Simulation summary

Crystal & Space group & Case & Method & Cutoff frequency for 50% of the phonon heat transport in 100 nm grains [cm-1] & Cutoff frequency for 90% of the phonon heat transport in 100 nm grains [cm-1] \\
\hline
orthorhombic LaAuTe2 & Pbcm & calculated at 300 K & r2SCAN+rVV10 & 35 & 98 \\
monoclinic CeEr3S6 & P21/m & calculated at 300 K & DFT-r2SCAN & 57 & 112 \\
monoclinic Mg3MnO2(BO3)2 & C2/m & calculated at 600 K & r2SCAN+U & 159 & 331 \\
Mg6ZnCoO8 & P4/mmm & at 300 K & r2SCAN+U & 213 & 407 \\
rhombohedral MnPt3Se8 & R-3m & calculated at 600 K & r2SCAN+rVV10 & 57 & 101 \\
tetragonal Cd2OTe & I-42d & calculated at 300 K & DFT-r2SCAN & 35 & 101 \\
AlAsO3 & R-3 & at 300 K & r2SCAN+rVV10 & 102 & 314 \\
AgIn5Se8 & P-42m & at 300 K & r2SCAN+rVV10 & 40 & 69 \\